Simulation summary

At the PBEsol+U+V (U and V by linear response) level, K2Fe(CO3)2 (C2/m) shows a band gap calculated with PBEsol+U+V of 4.06 eV.
At the PBEsol+U+V (U and V by linear response) level, CuMn(CO3)2 (P-1) (element: Cu) shows a band gap calculated with PBEsol+U+V of 2.51 eV.
At the PBEsol+U+V (U and V by linear response) level, LiCr2O4 (Pmc21) (element: Cr) shows a band gap calculated with PBEsol+U+V of 0.82 eV.